Computed values

Compound & Symmetry & Case & Method & Result & experimental value \\
\hline
HgBeSe2 & I-42d & electrons & HSE06+SOC & maximum power factor divided by relaxation time at 900 K with a Seebeck coefficient magnitude of at least 100 μV/K 7.7 ×10¹⁰ W/(m K² s) & - \\
cubic BiLi3 & - & - & LDA (VWN) & calculated VBM–CBM gap 0.43 eV & band gap = 0.7 eV (thermal gap) \\
ThTl2As2O6 & C2/m, No. 12 & - & r2SCAN+rVV10 & formation energy relative to the convex hull 68 meV/atom; cohesive energy (E_coh) 5.06 eV per atom; density 6.86 g/cm^3; DFT+SOC formation energy -1.912 eV per atom & - \\
BiZnTi & I4/mmm, No. 139 & - & hybrid DFT (HSE06) & stiffness matrix element C33 132.8 GPa; stiffness matrix element C44 44.45 GPa; νH 0.228; speed of sound (longitudinal, polycrystalline) 3.982 km/s; transverse sound velocity vt of the polycrystalline aggregate 2.364 km/s; elastic Debye temperature θD 285.4 K & - \\
BeHgTe2 & I-42d, No. 122 & - & HSE06+D3 & mean atomic volume 26.5 Å³/atom & - \\
KLi3PbO4 & P-1 & - & hybrid DFT (HSE06) & calculated VBM–CBM gap 3.00 eV & - \\
Al2PtMo & P4/mmm, No. 123 & - & SevenNet-l3i5 (machine-learned potential) & mean atomic volume 15.0 Å³/atom & - \\
IrHo & Pm-3m, No. 221 & - & DFT (r2SCAN) & density 15.3 g/cm^3 & - \\